{"formula": "orthorhombic Lu2TiO5", "sg": "#63", "xc": "HSE06", "volume of the unit cell [Å³]": 444.8, "number of formula units Z": 4, "volume per atom [Å³]": 13.90}
{"formula": "Ir3CuN", "sg": "Pm-3m", "xc": "rSCAN", "volume of the unit cell (5 atoms) [Å³]": 65.28, "volume per atom [Å³]": 13.05}
{"formula": "monoclinic YSc6AlN8", "sg": "#6", "xc": "LDA", "volume of the unit cell [Å³]": 176.6, "number of formula units Z": 1}
{"formula": "monoclinic ZnInGeN3", "sg": "#9", "xc": "PET-OMAD-S (machine-learned potential)", "volume of the unit cell (Z = 4) [Å³]": 302.7, "volume per atom [Å³]": 12.61}
{"formula": "simple cubic Sn", "xc": "PBE", "volume of the unit cell [Å³]": 29.39, "number of atoms in the cell": 1}
{"formula": "tetragonal MnFePt6", "sg": "#123", "xc": "PBE", "volume of the unit cell [Å³]": 120.3, "number of formula units Z": 1}
{"formula": "LaPd4In2", "sg": "I4/mmm", "xc": "vdW-DF2", "volume of the unit cell [Å³]": 305.3, "number of formula units Z": 2}
{"formula": "Sr2OBr2", "sg": "Cmmm", "xc": "r²SCAN", "volume of the unit cell (Z = 2) [Å³]": 267.3}
{"formula": "ZrTi2Se4", "sg": "C2/m", "xc": "r²SCAN", "volume of the unit cell [Å³]": 298.8, "number of formula units Z": 2}
{"formula": "orthorhombic OsSbAs", "sg": "#31", "xc": "r²SCAN", "volume of the unit cell [Å³]": 115.9, "number of formula units Z": 2}
{"formula": "Sb2SSe2", "sg": "C2/m", "xc": "LDA", "volume of the unit cell (Z = 2) [Å³]": 243.6}
{"formula": "Ba4Hg3Ga", "sg": "Pmm2", "xc": "r2SCAN+D3(BJ)-ATM", "volume of the unit cell (Z = 1) [Å³]": 292.0, "volume per atom [Å³]": 36.50}
{"formula": "Co8Ga", "sg": "I4/mmm", "xc": "r²SCAN", "volume of the unit cell [Å³]": 199.8, "number of formula units Z": 2}
{"formula": "monoclinic K2Mn2Ta4O13", "sg": "#12", "xc": "PBE+U", "volume of the unit cell (42 atoms) [Å³]": 625.4}
{"formula": "tetragonal W2MoGe3Si3", "sg": "#107", "xc": "PBEsol", "volume of the unit cell [Å³]": 254.2, "number of atoms in the cell": 18}
{"formula": "tetragonal SrLaCu2O5", "sg": "#123", "xc": "r²SCAN", "volume of the unit cell [Å³]": 114.0, "number of formula units Z": 1}
{"formula": "3R-WS2", "xc": "r2SCAN+rVV10", "volume of the unit cell (hexagonal axes) [Å³]": 162.5, "number of atoms in the cell": 9}
{"formula": "In3GaBr4", "sg": "Pm", "xc": "r2SCAN+rVV10", "volume of the unit cell (8 atoms) [Å³]": 240.5}
{"formula": "K2ThSb2", "sg": "P-3m1", "xc": "PET-OMat-S (machine-learned potential)", "volume of the unit cell (5 atoms) [Å³]": 194.5, "volume per atom [Å³]": 38.91}
{"formula": "tetragonal Rb2WBr6", "sg": "#128", "xc": "r2SCAN+U+rVV10", "volume of the unit cell (18 atoms) [Å³]": 575.5}
{"formula": "orthorhombic ScPtAlGe", "sg": "#63", "xc": "r²SCAN", "remark": "doubtful: it relaxed to a cell whose proportions differ from the given one's by over 8%", "volume of the unit cell [Å³]": 281.1, "number of atoms in the cell": 16}
{"formula": "orthorhombic PtSbAs", "sg": "#31", "xc": "r2SCAN+rVV10", "volume of the unit cell [Å³]": 126.0, "number of formula units Z": 2}
{"formula": "SrPt3P", "sg": "I4mm", "xc": "r²SCAN", "volume of the unit cell (10 atoms) [Å³]": 183.1}
{"formula": "tetragonal BaCoFeAs2", "sg": "#119", "xc": "PBEsol", "volume of the unit cell [Å³]": 189.6, "number of atoms in the cell": 10, "volume per atom [Å³]": 18.96}
{"formula": "orthorhombic CaMgMn2Bi4", "sg": "#25", "xc": "r²SCAN", "volume of the unit cell (Z = 1) [Å³]": 219.0}
{"formula": "ScTlGeCl6", "sg": "P312", "xc": "PBEsol", "volume of the unit cell [Å³]": 262.9, "number of formula units Z": 1, "volume per atom [Å³]": 29.21}
{"formula": "HfZrH4", "sg": "C2/m", "xc": "PET-OMat-S (machine-learned potential)", "volume of the unit cell (12 atoms) [Å³]": 107.2, "volume per atom [Å³]": 8.937}
{"formula": "orthorhombic Nb4Fe3Si5", "sg": "#38", "xc": "r²SCAN", "volume of the unit cell [Å³]": 320.2, "number of atoms in the cell": 24}
{"formula": "tetragonal HfVSn", "sg": "#139", "xc": "BLYP", "volume of the unit cell [Å³]": 244.4, "number of formula units Z": 4}
{"formula": "tetragonal BaAg2BiSb", "sg": "#129", "xc": "r2SCAN+rVV10", "volume of the unit cell [Å³]": 277.4, "number of atoms in the cell": 10}
{"formula": "tetragonal Fe2CoNi", "sg": "#123", "xc": "PBE", "volume of the unit cell [Å³]": 45.99, "number of atoms in the cell": 4, "volume per atom [Å³]": 11.50}
{"formula": "orthorhombic SrCaZr2O6", "sg": "#31", "xc": "rigid-ion Morse (force field)", "volume of the unit cell (20 atoms) [Å³]": 269.4}